Within CHGNet 0.3.0 (machine-learned potential), the (110) surface of gamma-BrCu (F-43m, no. 216) (10.1 Å film) is found to have a surface energy γ of 0.0 J m⁻².

The (11-20) surface of hexagonal ordered TaAs0.5P0.5 (P-6m2, no. 187) (5.0 Å film) was studied in GGA-PBE, where its surface energy γ equals 2.0 J m⁻².